Calculated properties

Within AMSET without the carriers' screening of phonons (r2SCAN's bands fitted to HSE06's, with spin-orbit coupling), MgCd$_{3}$Sb$_{8}$ (space group C222, no. 21) (temperature: 300, bands: hse06, carriers: holes, doping: 19) is found to have a thermoelectric power from AMSET for 10¹⁹ holes/cm³ at 300 K of 255 μV K⁻¹, an AMSET-calculated p-type power factor maximized over carrier concentration at 300 K of 28.9 μW/(cm K²), a doping-optimised p-type AMSET power factor along the most favourable axis at 300 K of 37.3 μW/(cm K²), an AMSET peak σS² along the most favorable axis divided by σS² along the least favorable axis at equal p-type doping and 300 K of 2.2 and a figure of merit zT at 300 K and optimal hole doping, using an assumed value of κ$_{l}$ of 0.40.